First-principles data

Task: estimate the r²SCAN result for the triclinic BaCoS2 (001) surface (P-1) (top layer BaCoS2, then BaCoS2, pattern: 2 of 2 that end so, from the bulk band edges).
Answer: surface ionization potential (IP) 4.14 eV

Q: What does MACE-MPA-0 (machine-learned potential) give for a neutral Fe-on-Mn antisite in HfZrMnFe (F-43m) (32-atom cell, from the pure elements)?
A: The formation enthalpy is -0.30 eV.

Q: What does HSE give for tetragonal Ta2NiRuSn2 (I-42d)?
A: The calculated direct band gap is 0.97 eV, the calculated band gap with SOC is 0.64 eV and the calculated Eg^dir (with SOC) is 0.93 eV.

Task: estimate the r2SCAN+SOC result for L12 zirconium trialuminide (under 6 GPa).
Answer: mean density of states in a window of roughly ±0.2 eV centred on EF 0.416 states/eV per atom and ⟨vF⟩ 7.580 10⁵ m/s

Task: estimate the r2SCAN+rVV10 result for orthorhombic Sr2ScGeSe5 (Cmc21).
Answer: Sr 4d projected DOS at the Fermi level (states/eV per Sr atom) 0.011, Sc 3d projected DOS at the Fermi level (states/eV per Sc atom) 0.082, Ge 4s projected DOS at the Fermi level (states/eV per Ge atom) 0.13, Ge 4p projected DOS at the Fermi level (states/eV per Ge atom) 0.035 and Se 4p projected DOS at the Fermi level (states/eV per Se atom) 0.040

Q: What does PBEsol+DMFT give for S on the Cl site (site 1 of 6) in monoclinic KTcCl3 (Cc) (on 1 of 24 sublattice sites)?
A: The largest local d moment surviving at long times in the paramagnet is 0.548 μ_B and the maximum instantaneous local moment of a d shell is 1.753 μ_B.

Q: What does r2SCAN+rVV10 shifted to the HSE06 gap give for monoclinic C2H6N3O4PS (Cc)?
A: The direct-transition absorption onset at α = 1 × 10⁴ cm⁻¹ is 4.94 eV, the calculated absorption edge offset above Eg is 0.02 eV, the direct-transition absorption onset at α = 10 × 10⁴ cm⁻¹ is 4.97 eV, the α at 589 nm (direct transitions only) is 0.00 per μm and the photovoltaic efficiency limit of a 0.5 μm film from direct optical transitions is 0.0 %.

Q: What does r2SCAN+rVV10 give for orthorhombic Cs2SbAs2 (Fmmm)?
A: The nearest-neighbour spacing d(As–As) is 2.38 Å, the minimum Sb–As interatomic distance is 2.58 Å and the minimum Cs–As interatomic distance is 3.83 Å.

Task: estimate the r²SCAN result for tetragonal Ca2CoIr3Ge4 (P-4m2).
Answer: plasma frequency ωp 3.48 eV, RMS Fermi velocity 4.41 ×10⁵ m/s, ρ·λ 19.2 ×10⁻¹⁶ Ω m², minimum plasma energy ħω_p 1.89 eV, Drude plasma energy (maximum over directions) 4.05 eV and ρ × λ (best axis) 14.5 ×10⁻¹⁶ Ω m²

Task: estimate the r²SCAN result for La2YIr4Ge3 (P-4m2).
Answer: Ir 5d orbital occupancy per atom 8.1, mean energy of the filled iridium 5d states measured from the Fermi level -2.79 eV, Ge 4s orbital occupancy per atom 1.4, mean energy of the filled germanium 4s states measured from the Fermi level -9.38 eV, Ge 4p orbital occupancy per atom 2.8 and mean energy of the filled germanium 4p states measured from the Fermi level -3.70 eV

Q: What does r²SCAN give for tetragonal ErRu2P2 (I4/mmm)?
A: The Fermi-level density of states is 0.36 per eV per atom.

Q: What does r²SCAN give for tetragonal TaRh2Pd (P4/mmm)?
A: The wavelength of the dip in R(λ) is 520 nm and the reflectivity at the dip wavelength is 59 %.

Task: estimate the r2SCAN+rVV10 result for monoclinic Sr6Ge2ON (P21/c).
Answer: Ge 4s orbital occupancy per atom 1.7, mean energy of the filled germanium 4s states measured from the Fermi level -6.91 eV, Ge 4p orbital occupancy per atom 4.2, mean energy of the filled germanium 4p states measured from the Fermi level -0.58 eV, O 2p orbital occupancy per atom 5.4 and mean energy of the filled oxygen 2p states measured from the Fermi level -3.32 eV

Q: What does r2SCAN+rVV10 give for Ga2Al2Ge3SiSe4 (R3m)?
A: The mass density is 4.37 g/cm3, the decomposition energy (negative if stable) is 21 meV per atom and the energy of cohesion is 3.95 eV/atom.

Task: estimate the GGA-PBEsol result for tetragonal cobalt digermanide (P42/mnm).
Answer: average volume per atom 16.3 Å^3/atom

Q: What does r²SCAN give for a neutral Ni-on-Pd antisite (next to 4 Ni, 4 Pd and 4 Sn) in Pd3Ni3Sn2 (Pmmm) (32-atom cell)?
A: The mean density of states in a window of roughly ±0.4 eV centred on EF is 0.715 states/eV per atom.

Q: What does r2SCAN+rVV10 give for hexagonal LaHBr2 (P63/mmc)?
A: The calculated direct band gap is 4.19 eV.

Q: What does r²SCAN give for NiO (R-3m) (+1.5% uniaxial strain along [1-100]) (remark: doubtful)?
A: The average electron effective mass is 1.08 m0.

Q: What does r2SCAN+rVV10 give for Nd5Bi3 (P63/mcm)?
A: The imaginary dielectric function ε2 (interband only) at 3 eV is 15 and the imaginary dielectric function ε2 (interband only) at 5 eV is 12.

Q: What does r²SCAN give for the orthorhombic Ti2W3N5 (001) surface (Amm2)?
A: The surface energy γ is 2.32 J/m2.

Q: What does r2SCAN+rVV10 give for trigonal GeO2(10-10) grown on SrZnO2(001)?
A: The minimum atom–atom distance between film and substrate is 1.78 Å.

Task: estimate the r2SCAN shifted to the HSE06 gap result for monoclinic ErTm5N6 (C2/m).
Answer: refractive index n (λ → ∞) 2.92, ε∞ 8.51, real refractive index (589 nm) 3.06, birefringence Δn at long wavelengths 0.000, optical birefringence at 589 nm 0.002 and direct-transition absorption onset at α = 1 × 10⁴ cm⁻¹ 1.55 eV

Task: estimate the BEEF-vdW result for TaV2Ni6Mg3 (Cmmm).
Answer: mean density of states in a window of roughly ±0.4 eV centred on EF 0.851 states/eV per atom

Q: What does r²SCAN give for the (011) surface of Mo3Cr2MnB4 (Amm2) (ending in Cr over B, Mo and Mn)?
A: The work function Φ is 4.10 eV.